According to r2SCAN+rVV10, the (0001) surface plane of As2SeS2 (space group R-3m) has a surface ionization energy of 5.9 eV.